Computed values

Formula & Method & Remark & Work of separation [J/m²] \\
\hline
Ti(10$\bar{1}$0)/CdTe(110) interface & r2SCAN+rVV10 & this method failed a lab check: work of separation & 1.98 \\